Q: What does r²SCAN+rVV10 give for V₂Se₃ [C2/m] (remark: the magnetic order is undecided)?
A: The magnetic moment is 0.00 μB per atom.